r²SCAN predicts that LiTlHgF6 [P-31c] has a number of 2p electrons per fluorine atom in filled states of 5.7 and a mean energy of the filled fluorine 2p states measured from the valence band edge of -2.10 eV.

r²SCAN predicts that PdAu2Zn7 [P3m1] has a number of 4d electrons per palladium atom in filled states of 9.6, a Pd 4d-band center vs. E_F (occupied states) of -3.37 eV, a number of 5d electrons per gold atom in filled states of 9.8, an Au 5d-band center vs. E_F (occupied states) of -5.08 eV, a number of 3d electrons per zinc atom in filled states of 10 and a Zn 3d-band center vs. E_F (occupied states) of -7.67 eV.

r²SCAN gives RhGaGe [F-43m] a number of 4s electrons per germanium atom in filled states of 1.4, a Ge 4s-band center vs. E_F (occupied states) of -8.87 eV, a number of 4p electrons per germanium atom in filled states of 2.5 and a Ge 4p-band center vs. E_F (occupied states) of -3.79 eV.

r²SCAN predicts that La3Co3Al [Cmcm] has a number of 3p electrons per aluminum atom in filled states of 2.3 and an Al 3p-band center vs. E_F (occupied states) of -2.24 eV.

r2SCAN+U predicts that AgCu3F9 [P21] has a number of 4d electrons per silver atom in filled states of 9.3, a mean energy of the filled silver 4d states measured from the valence band edge of -2.09 eV, a number of 3d electrons per copper atom in filled states of 8.9, a mean energy of the filled copper 3d states measured from the valence band edge of -3.71 eV, a number of 2p electrons per fluorine atom in filled states of 5.7 and a mean energy of the filled fluorine 2p states measured from the valence band edge of -2.97 eV.

r2SCAN+rVV10 predicts that Tl2PbGeCl6 [C2/m] has a number of 6s electrons per thallium atom in filled states of 2.0, a mean energy of the filled thallium 6s states measured from the valence band edge of -4.55 eV, a number of 6p electrons per thallium atom in filled states of 0.7, a number of 6s electrons per lead atom in filled states of 1.9, a mean energy of the filled lead 6s states measured from the valence band edge of -7.22 eV and a number of 6p electrons per lead atom in filled states of 1.3.

r2SCAN+rVV10 gives B3S3Br3 [P21/c] a number of 2p electrons per boron atom in filled states of 2.2, a number of 3p electrons per sulfur atom in filled states of 4.2, a mean energy of the filled sulfur 3p states measured from the valence band edge of -2.50 eV, a number of 4p electrons per bromine atom in filled states of 5.1 and a mean energy of the filled bromine 4p states measured from the valence band edge of -1.66 eV.

r²SCAN gives SrLaIn [Pnma] a number of 5d electrons per lanthanum atom in filled states of 2.4, a La 5d-band center vs. E_F (occupied states) of -1.30 eV, a number of 4f electrons per lanthanum atom in filled states of 0.1, a La 4f-band center vs. E_F (occupied states) of -0.78 eV, a number of 5s electrons per indium atom in filled states of 1.3 and an In 5s-band center vs. E_F (occupied states) of -5.14 eV.

r²SCAN predicts that K4P2O6·4H2O [Cc] has a number of 3p electrons per potassium atom in filled states of 6.0, a mean energy of the filled potassium 3p states measured from the valence band edge of -11.97 eV, a number of 1s electrons per hydrogen atom in filled states of 0.4, a mean energy of the filled hydrogen 1s states measured from the valence band edge of -7.27 eV, a number of 3p electrons per phosphorus atom in filled states of 1.5 and a mean energy of the filled phosphorus 3p states measured from the valence band edge of -4.89 eV.

r²SCAN gives Sr3LuIrO6 [R-3c] a number of 2p electrons per oxygen atom in filled states of 5.1 and a mean energy of the filled oxygen 2p states measured from the valence band edge of -3.66 eV.

r²SCAN predicts that La2PdSn4 [Amm2] has a number of 5d electrons per lanthanum atom in filled states of 2.1, a La 5d-band center vs. E_F (occupied states) of -2.03 eV, a number of 4f electrons per lanthanum atom in filled states of 0.1, a La 4f-band center vs. E_F (occupied states) of -1.34 eV, a number of 4d electrons per palladium atom in filled states of 9.3 and a Pd 4d-band center vs. E_F (occupied states) of -3.51 eV.

r²SCAN gives Ca2Pd3Al5 [Ibam] a number of 4d electrons per palladium atom in filled states of 9.4, a Pd 4d-band center vs. E_F (occupied states) of -3.80 eV, a number of 3p electrons per aluminum atom in filled states of 2.3 and an Al 3p-band center vs. E_F (occupied states) of -2.83 eV.

r²SCAN gives RhPt3 [Pm-3m] a number of 4d electrons per rhodium atom in filled states of 8.2, a Rh 4d-band center vs. E_F (occupied states) of -2.60 eV, a number of 5d electrons per platinum atom in filled states of 8.9 and a Pt 5d-band center vs. E_F (occupied states) of -3.61 eV.

r²SCAN gives Mg2CrH6 [Fm-3m] a number of 3d electrons per chromium atom in filled states of 5.5, a Cr 3d-band center vs. E_F (occupied states) of -2.86 eV, a number of 1s electrons per hydrogen atom in filled states of 1.4 and a H 1s-band center vs. E_F (occupied states) of -5.09 eV.

r²SCAN gives Rb3AuSn4 [Pmmn] a number of 5p electrons per tin atom in filled states of 2.9 and a mean energy of the filled tin 5p states measured from the valence band edge of -1.64 eV.

r²SCAN predicts that CsK2Au3 [P4/mmm] has a number of 5p electrons per cesium atom in filled states of 6.0, a mean energy of the filled cesium 5p states measured from the valence band edge of -9.50 eV, a number of 3p electrons per potassium atom in filled states of 6.0, a mean energy of the filled potassium 3p states measured from the valence band edge of -14.51 eV, a number of 5d electrons per gold atom in filled states of 9.9 and a mean energy of the filled gold 5d states measured from the valence band edge of -3.08 eV.

r2SCAN+rVV10 predicts that Li2CeAcSe4 [P2/m] has a number of 4p electrons per selenium atom in filled states of 4.7 and a mean energy of the filled selenium 4p states measured from the valence band edge of -2.72 eV.

r²SCAN gives Hf2Zr7Rh2 [C2/m] a number of 5d electrons per hafnium atom in filled states of 3.0, a Hf 5d-band center vs. E_F (occupied states) of -2.23 eV, a number of 4d electrons per zirconium atom in filled states of 3.1, a Zr 4d-band center vs. E_F (occupied states) of -1.37 eV, a number of 4d electrons per rhodium atom in filled states of 8.3 and a Rh 4d-band center vs. E_F (occupied states) of -3.35 eV.

r²SCAN gives RhPtIn2 [P4/mmm] a number of 5d electrons per platinum atom in filled states of 9.1, a Pt 5d-band center vs. E_F (occupied states) of -3.60 eV, a number of 4d electrons per rhodium atom in filled states of 8.5, a Rh 4d-band center vs. E_F (occupied states) of -2.45 eV, a number of 5s electrons per indium atom in filled states of 1.0 and an In 5s-band center vs. E_F (occupied states) of -7.17 eV.

r²SCAN gives LaRhZn [Pnma] a number of 5d electrons per lanthanum atom in filled states of 2.4, a La 5d-band center vs. E_F (occupied states) of -2.40 eV, a number of 4f electrons per lanthanum atom in filled states of 0.2, a La 4f-band center vs. E_F (occupied states) of -1.81 eV, a number of 4d electrons per rhodium atom in filled states of 8.5 and a Rh 4d-band center vs. E_F (occupied states) of -2.26 eV.

r2SCAN+rVV10 predicts that C16H28Cu4I4N4O2S2 [P-1] has a number of 5p electrons per iodine atom in filled states of 5.5 and a mean energy of the filled iodine 5p states measured from the valence band edge of -2.55 eV.

r²SCAN predicts that Nb2As [Pnma] has a number of 4d electrons per niobium atom in filled states of 4.4, a Nb 4d-band center vs. E_F (occupied states) of -2.80 eV, a number of 4s electrons per arsenic atom in filled states of 1.4, an As 4s-band center vs. E_F (occupied states) of -12.77 eV, a number of 4p electrons per arsenic atom in filled states of 3.5 and an As 4p-band center vs. E_F (occupied states) of -5.08 eV.

r2SCAN+rVV10 predicts that K2ZrS4 [Pbca] has a number of 3p electrons per potassium atom in filled states of 6.0, a mean energy of the filled potassium 3p states measured from the valence band edge of -13.15 eV, a number of 4d electrons per zirconium atom in filled states of 2.6, a number of 3p electrons per sulfur atom in filled states of 4.7 and a mean energy of the filled sulfur 3p states measured from the valence band edge of -2.22 eV.

r²SCAN gives ScHf2Cu4Si4 [Immm] a number of 3d electrons per scandium atom in filled states of 2.0, a Sc 3d-band center vs. E_F (occupied states) of -2.36 eV, a number of 5d electrons per hafnium atom in filled states of 3.3, a Hf 5d-band center vs. E_F (occupied states) of -3.35 eV, a number of 3d electrons per copper atom in filled states of 9.7 and a Cu 3d-band center vs. E_F (occupied states) of -4.36 eV.